Simulation summary

## TiTe2/BiOBr monolayer junction
r2SCAN+rVV10 results
unrelaxed work of separation W_sep: 0.215 J m-2
interfacial spacing: 3.585 Å
WF of the contact: 5.016 eV
shift of the vacuum level caused by the 2D overlayer: -0.061 eV

## monolayer α-In2Se3 (octahedral In down) on Ca2N
r2SCAN+rVV10 results
remark: the sheet didn't stay whole
unrelaxed work of separation W_sep: 2.56 J m-2
interfacial spacing: 2.45 Å
WF of the contact: 3.60 eV
shift of the vacuum level caused by the 2D overlayer: 1.64 eV